Calculated properties

- CoGa3 in P42/mnm: PBEsol unit cell volume (16 atoms) 244.6 Å³
- Fe2Co3Al in P-3m1: r2SCAN cell volume V (6 atoms) 68.34 Å³
- rock-salt ZnO: r2SCAN cell volume 78.32 Å³, number of formula units Z 4
- B11 TiCu: SevenNet-l3i5 (machine-learned potential) unit cell volume (4 atoms) 57.53 Å³, volume per atom 14.38 Å³
- Na<sub>3</sub>Os<sub>5</sub>Pb<sub>2</sub> in P3m1, trigonal: r2SCAN unit cell volume (80 atoms) 1734 Å³, volume per atom 21.68 Å³
- Sc<sub>3</sub>Rh<sub>2</sub>Au in P4/mmm, tetragonal: r2SCAN unit cell volume (6 atoms) 105.1 Å³, volume per atom 17.51 Å³
- Al<sub>2</sub>NP in R3m, rhombohedral: PBEsol volume of the unit cell (hexagonal axes, Z = 3) 179.3 Å³, volume per atom 14.94 Å³
- Cs<sub>3</sub>YAs<sub>2</sub>O<sub>6</sub> in P-3m1, trigonal: r2SCAN volume of the unit cell 248.9 Å³, number of atoms in the cell 12, volume per atom 20.74 Å³
- Be<sub>3</sub>Ge<sub>2</sub>O<sub>7</sub> in P2<sub>1</sub>, monoclinic: r2SCAN volume of the conventional unit cell (Z = 4) 466.1 Å³
- BaAl<sub>2</sub>Te<sub>4</sub> in P4/nbm, tetragonal: r2SCAN cell volume V 504.7 Å³, number of formula units Z 2, volume per atom 36.05 Å³
- Zr<sub>2</sub>WTiSe<sub>8</sub> in P2/m, monoclinic: rev-vdW-DF2 unit cell volume 271.2 Å³, number of formula units Z 1
- Mg6ZnCd3O10 in Pm: SevenNet-0 (machine-learned potential) unit cell volume 218.3 Å³, number of formula units Z 1
- TaVMn<sub>2</sub> in Cmmm, orthorhombic: PBEsol (remark: doubtful: it relaxed to a cell whose proportions differ from the given one's by over 8%) volume of the unit cell 101.5 Å³, number of atoms in the cell 8
- Fr<sub>2</sub>Li<sub>2</sub>SiO<sub>4</sub> in P-1, triclinic: r2SCAN cell volume V 304.0 Å³, number of formula units Z 2
- Li<sub>3</sub>OCl in Pm-3m, cubic: PBE+D3 volume of the conventional unit cell 56.35 Å³, number of formula units Z 1, volume per atom 11.27 Å³
- Rb<sub>2</sub>Sn<sub>2</sub>O<sub>5</sub> in P4/mmm, tetragonal: PBEsol unit cell volume (9 atoms) 146.0 Å³, volume per atom 16.22 Å³